With r2SCAN+rVV10, we obtain for monoclinic InSbSe₄ (P2/m, no. 10) (300 K) a lattice thermal conductivity along the a axis of 0.99 W m⁻¹ K⁻¹, a lattice thermal conductivity along the b axis of 6.5 W m⁻¹ K⁻¹ and a lattice thermal conductivity along the c axis of 5.7 W m⁻¹ K⁻¹. Calculations on an orthorhombic Ti₃AlO(001) slab (Cmcm, no. 63) (Ti-terminated, with O beneath) with DFT-r2SCAN yield a work function φ of 3.55 eV. With DFT-r2SCAN, we obtain for a self-localized electron in orthorhombic Cu₂MgSiSe₄ (Pmn2₁, no. 31) (remark: no self-trapped carrier was found) a self-trapping energy E_ST of 0.00 eV. With DFT-r2SCAN, we obtain for tetragonal Ba₅Si₃ (P4/ncc, no. 130) a μ_0M of 0.007 T and a spin polarization at the Fermi level of 52 %.